Simulation summary

crystal	symmetry	case	theory	remark	result
Ba2CaTe3	P-3m1	interstitial H, in the growth that favours it most	r2SCAN+rVV10 with HSE06 band edges	-	E_f(q = +1, EF = E_VBM) 0.81 eV; E_f(q = -1, EF = E_VBM) 2.94 eV
Ca2Sb2S5	P21/c	Sb on S's site, site 4e at 0.12 0.19 0.06, in the growth that favours it most	r2SCAN+rVV10 with HSE06 band edges	-	E_f(q = +3, EF = E_VBM) 2.22 eV; E_f(q = +2, EF = E_VBM) 1.94 eV; E_f(q = +1, EF = E_VBM) 2.02 eV; E_f(q = 0, EF = E_VBM) 2.37 eV; E_f(q = -1, EF = E_VBM) 3.30 eV
Zn3BeSe4	I-42m	Al on Zn's site, site 4d at 0 0.5 0.25, in the growth that favours it most	r2SCAN with HSE06 band edges	further charges may be stable	E_f(q = +1, EF = E_VBM) -1.54 eV; E_f(q = -1, EF = E_VBM) 4.30 eV
rhombohedral HgInAsSe	R3m, #160	vacant selenium site (Va(Se)), growth conditions giving the lowest defect formation energy	r2SCAN+rVV10 with HSE06 band edges	further charges may be stable	E_f(q = +2, EF = E_VBM) 0.59 eV; E_f(q = +1, EF = E_VBM) 0.79 eV; E_f(q = 0, EF = E_VBM) 0.99 eV